Formula; Theory; Grain-boundary segregation free energy ΔG_seg [eV]; E_seg,min [eV]; Volume misfit of the solute atom [Å³]
solid solution of aluminum in rhodium at a temperature of 500 K; r2SCAN meta-GGA; -0.180; -0.358; -0.230